DFT results

formula & symmetry & functional & remark & result \\
\hline
GeK$_4$P$_4$S$_{12}$ & #15 & r2SCAN+rVV10 & - & unit cell volume (Z = 4) 2126 Å³; volume per atom 25.31 Å³ \\
GeMgNa$_2$O$_4$ & #12 & SevenNet-0 (machine-learned potential) & - & unit cell volume 170.9 Å³; number of atoms in the cell 16; volume per atom 10.68 Å³ \\
NbOsRh$_2$ & #12 & PET-OMAD-S (machine-learned potential) & - & unit cell volume 114.6 Å³; number of formula units Z 2 \\
Al$_3$Cu$_4$ & #71 & r²SCAN & - & unit cell volume 179.2 Å³; number of formula units Z 2 \\
indium(III) hydroxide & #148 & r2SCAN0 & - & unit cell volume (hexagonal axes) 751.0 Å³; number of atoms in the cell 84 \\
Au$_3$BiSr$_2$ & #69 & r²SCAN & - & unit cell volume (48 atoms) 1332 Å³ \\
Al$_2$GaIn$_3$Sb$_6$ & #156 & PET-OMat-S (machine-learned potential) & - & unit cell volume (Z = 1) 399.4 Å³ \\
Rh$_6$Sb$_4$Tl & #187 & r²SCAN & - & unit cell volume (11 atoms) 200.9 Å³ \\
ordered Si$_{1.5}$Sn$_{0.5}$C & #150 & PET-OMat-S (machine-learned potential) & - & unit cell volume 177.9 Å³; number of atoms in the cell 12 \\
MgZn(SeCN)4 & P-1 & r²SCAN & - & unit cell volume 274.5 Å³; number of formula units Z 1 \\
bismuth oxysulfide & #69 & HSE & - & unit cell volume 350.0 Å³; number of formula units Z 4; volume per atom 17.50 Å³ \\
C$_{17}$RbSc$_{22}$ & #2 & r²SCAN & - & unit cell volume (Z = 1) 627.6 Å³ \\
AsGePZn & #160 & HSE & - & unit cell volume (hexagonal axes) 259.9 Å³; number of atoms in the cell 12; volume per atom 21.66 Å³ \\
copper aluminum telluride & #122 & r²SCAN & - & unit cell volume 438.3 Å³; number of formula units Z 4 \\
IrCo2Al & P4/mmm & MACE-MPA-0 (machine-learned potential) & doubtful: it relaxed to a cell whose proportions differ from the given one's by over 8% & unit cell volume 49.24 Å³; number of atoms in the cell 4; volume per atom 12.31 Å³ \\
Ag$_5$Al$_4$Co$_4$Cu & #2 & MACE-MPA-0 (machine-learned potential) & - & unit cell volume 200.0 Å³; number of formula units Z 1; volume per atom 14.29 Å³ \\